1. HgGaSbTe (space group #17): r²SCAN+rVV10 formation energy -0.15 eV per atom
2. chalcopyrite MgGeAs$_2$, (100) in-plane biaxial strain of +1.2%: DFT (LDA) calculated band gap 0.56 eV
3. AlSi$_{29}$C$_{29}$N (space group #157), C vacancy: the study of a defect (r²SCAN, against HSE06's band edges) defect's formation energy in mid-gap, under the growth that favours it 2.94 eV
4. tetragonal NbO(PO$_4$), electrons in the conduction band: r²SCAN + spin-orbit coupling Seebeck coefficient at 900 K (doping 1e+18 per cm³) -851 μV/K, Seebeck coefficient at 900 K (doping 1e+19 per cm³) -653 μV/K, Seebeck coefficient at 900 K (doping 1e+20 per cm³) -455 μV/K, Seebeck coefficient at 900 K (doping 1e+21 per cm³) -259 μV/K
5. Y$_3$RhPt$_2$In$_2$Sn (space group #38), 119Sn Mössbauer resonance: DFT (r2SCAN) isomer shift against CaSnO3 or SnO2 (Sn) 1.69 mm/s, quadrupole splitting (Sn) 0.23 mm/s, field gradient Vzz (Sn) -2.72 ×10²¹ V/m², field gradient's asymmetry (Sn) 0.19
6. MgGeNb2O8 (space group Cm), neutral O vacancy (site 6 of 8), 36-atom cell: PBEsol0 calculated widest gap near the Fermi level 3.764 eV, calculated gap between filled and empty levels 3.764 eV
7. Bi$_5$Ru$_2$O$_{12}$ (space group #12): DFT (r2SCAN) bulk modulus 118 GPa
8. HoRhIn5 (space group P4/mmm): DFT (r2SCAN) resistivity at 300 K 14.0 μΩ cm
9. C$_9$H$_{13}$ClO$_4$ (space group #4): r²SCAN+rVV10 mean Bader charge (C) 0.35 e, mean Bader charge (H) 0.15 e, mean Bader charge (O) -1.19 e, mean Bader charge (Cl) -0.33 e
10. RbYCuCl5 (space group C2/c): r²SCAN+rVV10 mean electron effective mass 1.10 electron masses
11. BaSrNi$_6$ (space group #166), at a pressure of 4 GPa: DFT (r2SCAN) volume 17.7 Å³ per atom
12. W$_3$Re$_2$B$_4$C$_3$ (space group #156), substrate: TiN(111): DFT (r2SCAN) strain at the best simple match to TiN(111) 2.9 %, strain at the best match to TiN(111) that keeps its symmetry 2.9 %, strain at the best simple match to TiN(111) that keeps its symmetry 2.9 %, smallest cell that fits TiN(111) within 2% 93 Å², strain energy on TiN(111) 45.1 meV per atom
13. LaY$_2$As$_3$ (space group #164): r²SCAN+rVV10 electrons per atom (filled shells, As 4p) 4.0, band centre from the Fermi level (filled shells, As 4p) -2.02 eV
14. Zr$_2$Ru$_3$Sb$_2$ (space group #160): DFT (r2SCAN) mean Bader charge (Zr) 1.59 e, mean Bader charge (Ru) -0.97 e, mean Bader charge (Sb) -0.14 e
15. Ni$_6$SnSb (space group #25): DFT (r2SCAN) states at the Fermi level per eV per atom of its element (Ni 3d) 0.67, states at the Fermi level per eV per atom of its element (Sn 5s) 0.049, states at the Fermi level per eV per atom of its element (Sn 5p) 0.27, states at the Fermi level per eV per atom of its element (Sb 5s) 0.052, states at the Fermi level per eV per atom of its element (Sb 5p) 0.30
16. TbPdSb (space group #194): DFT (r2SCAN) quadrupole coupling size (Sb) 94.3 MHz, highest NQR line (Sb) 28.3 MHz
17. Cr$_2$In$_2$C (space group #164): DFT (r2SCAN) density 7.43 g/cm³, cohesive energy 3.80 eV/atom, states at Fermi level 0.552 per eV per atom
18. ZrPd$_2$Al (space group #71): PET-OMAD-S (machine-learned potential) highest zone-centre vibration of the computed cell 258.5 cm⁻¹
19. NbWCo (space group #70): DFT (r2SCAN) colour CIELAB (L*) 81, colour CIELAB (a*) 0.00, colour CIELAB (b*) 2, colour CIELAB (C*) 2
20. NiSi/ZnSe(001) metal-semiconductor junction: DFT (r2SCAN) interface energy 1.57 J/m²
21. Hg2UF6 (space group P-31m): r²SCAN+rVV10 colour CIELAB (L*) 37, colour CIELAB (a*) -1, colour CIELAB (b*) -19, colour CIELAB (C*) 19
22. Ti$_5$IrGa$_2$ (space group #139): DFT (r2SCAN) bulk modulus 150 GPa
23. NbW$_6$Mo$_3$ (space group #11): DFT (r2SCAN) states at the Fermi level per eV per atom of its element (Nb 4d) 0.35, states at the Fermi level per eV per atom of its element (W 5d) 0.32, states at the Fermi level per eV per atom of its element (Mo 4d) 0.36
24. PdSO$_4$ (space group #84): DFT (r2SCAN) electrons per atom (filled shells, Pd 4d) 8.6, band centre from the valence band top (filled shells, Pd 4d) -1.43 eV, electrons per atom (filled shells, S 3p) 1.2, band centre from the valence band top (filled shells, S 3p) -7.59 eV, electrons per atom (filled shells, O 2p) 4.8, band centre from the valence band top (filled shells, O 2p) -4.44 eV
25. hexagonal Pr(0001) grown on hexagonal AlN(10-10): r²SCAN+rVV10 shortest distance across 2.56 Å, interface dipole -0.24 eV
26. Mn$_3$Co$_4$Ge (space group #166), (11-23) surface plane: DFT (r2SCAN) surface energy 2.34 J/m²
27. Na4LiNi5O10 (space group C2/m): r²SCAN+U largest spin moment within a sphere 1.02 μB
28. Al$_5$Te$_4$Se$_4$ (space group #216), (111) surface plane: DFT (r2SCAN) surface energy 0.16 J/m²
29. V$_2$RhC (space group #194): DFT (r2SCAN) permittivity at 633 nm (ε1) -11, permittivity at 633 nm (ε2) 38
30. FeO (space group #131): r²SCAN+U largest altermagnetic splitting 1.90 eV, mean altermagnetic splitting 0.632 eV, lead of the best altermagnetic order over the best other 3.4 meV per magnetic atom
31. glassy 38.8HfO$_2$-36.2ZrO$_2$-13.1La$_2$O$_3$-11.9Nb$_2$O$_5$ (mol%): r²SCAN+rVV10 (remark: a learned potential made the glass) mean Born charge (Hf) 5.00 e, mean Born charge (La) 4.36 e, mean Born charge (Nb) 5.54 e, mean Born charge (O) -2.53 e, mean Born charge (Zr) 5.20 e
32. CsLiTcBr$_6$ (space group #149): r²SCAN+rVV10 quadrupole coupling size (Li) 0.0097 MHz, highest NQR line (Li) 0.0048 MHz, field gradient Vzz (Tc) -0.018 ×10²¹ V/m², field gradient's asymmetry (Tc) 0.75, quadrupole coupling size (Tc) 0.057 MHz, highest NQR line (Tc) 0.009 MHz